Computed values

formula	symmetry	theory	result
ScInN2	P4/mmm	PET-OMat-S (machine-learned potential)	cell volume 49.30 Å³; number of formula units Z 1
AgTe$_3$	Im$\bar{3}$m	r2SCAN	cell volume 228.5 Å³; number of atoms in the cell 8; volume per atom 28.56 Å³
YScPt$_2$	P4/mmm	PET-OMAD-S (machine-learned potential)	cell volume (4 atoms) 75.50 Å³
alpha-lithium aluminate	R$\bar{3}$m	rigid-ion Morse (force field)	cell volume (hexagonal axes, 12 atoms) 95.33 Å³
Y6Bi17CrO36	P1	r2SCAN	cell volume 1018 Å³; number of atoms in the cell 60; volume per atom 16.96 Å³
potassium metaborate	R$\bar{3}$c	MS2	cell volume (hexagonal axes, 72 atoms) 1028 Å³
Sc$_2$SnGeO$_7$	Cm	MACE-MPA-0 (machine-learned potential)	cell volume 303.7 Å³; number of atoms in the cell 22
Co$_2$P$_3$O$_{10}$	P$\bar{1}$	r2SCAN+U	cell volume 450.9 Å³; number of formula units Z 2
Sc$_3$O	R$\bar{3}$c	LDA	cell volume (hexagonal axes, Z = 6) 399.1 Å³
neodymium oxide	Pmma	r2SCAN	cell volume (Z = 12) 933.0 Å³; volume per atom 15.55 Å³
SmTbCF2	P3m1	r2SCAN	cell volume 77.05 Å³; number of formula units Z 1
KBi$_2$TaO$_6$	P4mm	r2SCAN	cell volume 155.8 Å³; number of formula units Z 1
orthorhombic calcium zirconate	Pnma	HSE06	cell volume (Z = 4) 257.0 Å³
cesium ferrate	Pnma	r2SCANh	cell volume (Z = 4) 584.6 Å³
SrGaB$_2$O$_6$	R$\bar{3}$	r2SCAN+D4	cell volume (hexagonal axes, Z = 3) 337.5 Å³
CaPdAl2Si	Fmm2	r2SCAN	cell volume (20 atoms) 369.8 Å³